{"compound": "CaAg2AlS4", "space_group": "I-42m", "method": "DFT (r2SCAN)", "real dielectric function ε_1(633 nm)": 4.7, "imaginary dielectric function ε_2(633 nm)": 1.2}
{"compound": "SrTi8S16", "space_group": "P-3m1", "method": "r²SCAN+rVV10", "real dielectric function ε_1(633 nm)": 7.1, "imaginary dielectric function ε_2(633 nm)": 9.9}
{"compound": "LaIn4", "space_group": "Imma", "method": "DFT (r2SCAN)", "real dielectric function ε_1(633 nm)": -17, "imaginary dielectric function ε_2(633 nm)": 24}
{"compound": "La3Pd4Sb4", "space_group": "Immm", "method": "DFT (r2SCAN)", "real dielectric function ε_1(633 nm)": 3.2, "imaginary dielectric function ε_2(633 nm)": 15}